DFT results

ordered FeGe0.2Si0.8 (R-3m, no. 166) by r2SCAN meta-GGA → relative change in magnetic moments Δm/m at ΔV/V = +1% 11.14 %